DFT results

crystal, symmetry, method, remark, result
CdBi2S4, R-3m, rev-vdW-DF2, -, "unit-cell volume (hexagonal axes, 21 atoms) 513.1 Å³"
MnIr3, "P63/mmc, no. 194", r2SCAN+rVV10, not the ground state, volume of the unit cell (8 atoms) 109.9 Å³
Ba3Ga2O6, "I4/mmm, no. 139", r2SCAN meta-GGA, -, volume of the unit cell 339.7 Å³; number of formula units Z 2
CsKWO2F4, "Cm, no. 8", DFT (PBEsol), -, unit cell volume (18 atoms) 325.5 Å³
Mg2GeSiN4, "Pc, no. 7", PBE+D3, -, cell volume V 183.4 Å³; number of atoms in the cell 16; volume per atom 11.46 Å³
BaSrSbCl, R3m, SevenNet-0 (machine-learned potential), -, "cell volume V (hexagonal axes, Z = 3) 462.3 Å³"
ScInC3N6, "Cm, no. 8", DFT (PBEsol), -, conventional cell volume (Z = 2) 245.7 Å³; volume per atom 11.17 Å³
Li3Nb2VCo3Al3, "Imm2, no. 44", r2SCAN meta-GGA, -, unit cell volume 301.7 Å³; number of formula units Z 2; volume per atom 12.57 Å³
TiVCN, "P4/mmm, no. 123", LAK, -, unit cell volume 38.06 Å³; number of formula units Z 1
Ni2BC, P21/m, DFT (PBEsol), -, conventional cell volume 63.47 Å³; number of atoms in the cell 8
ZrZnAl22As24, P3m1, r2SCAN meta-GGA, -, unit cell volume (48 atoms) 1110 Å³
BaHgSn, "P-6m2, no. 187", r2SCAN meta-GGA, -, unit cell volume 103.7 Å³; number of formula units Z 1